Calculated properties

compound & space group & case & functional & remark & result \\
\hline
ZnSnSbAs & I2_12_12_1, orthorhombic & - & DFT-HSE06 & - & calculated smallest direct band-gap energy Eg,dir 0.32 eV; calculated SOC-corrected band gap 0.15 eV; calculated Eg^dir (with SOC) 0.15 eV \\
NaBiB2O5 & C2 & - & r2SCAN shifted to the HSE06 gap & - & direct optical absorption onset E_onset at 1 μm⁻¹ 5.48 eV; calculated absorption onset energy minus bandgap 0.04 eV; direct optical absorption onset E_onset at 10 μm⁻¹ 5.78 eV; α_dir(589 nm) 0.00 per μm; ideal PCE at 0.5 μm absorber thickness (direct transitions only) 0.0 % \\
RaMgCrF7 & P2_1/c, monoclinic & - & r2SCAN+U & - & density 5.39 g/cm³; energy relative to competing phases 8 meV/atom \\
ZrNbMo2Ge2 & P4mm & - & LDA (VWN) & - & calculated energy gap 0.00 eV \\
GaAl2N3 & P-3m1, trigonal & at 4 GPa & DFT-PBEsol & - & lowest optical phonon frequency at Γ (imaginary shown as negative) 175.0 cm-1; directionally averaged lattice thermal conductivity κL at room temperature 23.07 W/(m·K); lattice contribution to the thermal conductivity normal to the c axis at room temperature 24.61 W/(m·K); lattice thermal conductivity in the c direction at room temperature 20.00 W/(m·K); orientation-averaged phonon thermal conductivity at room temperature for isotopically pure material 23.23 W/(m·K) \\
BaLa2Se4 & I-42d, tetragonal & - & DFT-HSE06 & - & calculated energy gap 2.57 eV \\
Lu2Sn2O7 (110)/BaSnO3 (110) heterojunction & - & - & r2SCAN+rVV10 with HSE06 band edges & - & valence band offset Ev(Lu2Sn2O7) − Ev(BaSnO3) -0.272 eV; conduction band offset Ec(Lu2Sn2O7) − Ec(BaSnO3) 1.60 eV \\
beta-calcium metasilicate & P-1, triclinic & holes & r2SCAN + SOC & The holes are so heavy that they may hop rather than move in bands, which the calculation assumes & S (900 K, doping 1e+18 cm⁻³) 838 μV/K; S (900 K, doping 1e+19 cm⁻³) 640 μV/K; S (900 K, doping 1e+20 cm⁻³) 441 μV/K; S (900 K, doping 1e+21 cm⁻³) 245 μV/K \\
ordered Hg0.5Zn0.5Te & I-42d, tetragonal & temperature: 300 & derived from AMSET without the carriers' screening of phonons (r2SCAN's bands fitted to HSE06's, with spin-orbit coupling), and from the phonons' Boltzmann equation (r2SCAN) & - & dimensionless figure of merit at 900 K, optimized over hole concentration, with the phonon thermal conductivity scaled from 300 K 1.79 \\
ScZr4Se8 & R-3m, rhombohedral & - & DFT-r2SCAN & - & compression modulus 57 GPa \\
Sc3CuAl3Si2 & P-62m & - & DFT-r2SCAN & - & worst-axis ρ0λ 29.6 ×10⁻¹⁶ Ω m² \\
HfTaMnRu & P4mm, tetragonal & - & DFT-r2SCAN & - & ⟨V_Bader⟩(Hf) 13.2 Å3; ⟨V_Bader⟩(Ta) 14.3 Å3; ⟨V_Bader⟩(Mn) 15.1 Å3; ⟨V_Bader⟩(Ru) 19.4 Å3 \\